[PET-OMat-S (machine-learned potential)] Zn₃Cd₂Mg₃S₈ (space group Cmm2): cell volume V = 725.8 Å³, number of formula units Z = 2